Computed values

Au3Ag2In (P-6m2), neutral missing indium atom (V_In), 24-atom supercell, referenced to the pure elements by r2SCAN+SOC (remark: doubtful) -> formation energy -0.18 eV
GeSi11 (C222), neutral missing silicon atom (V_Si) (site 1 of 5), Ge-rich limit, 24-atom supercell by vdW-DF-cx (remark: doubtful: it includes the strain energy of another functional's geometry) -> formation energy 3.38 eV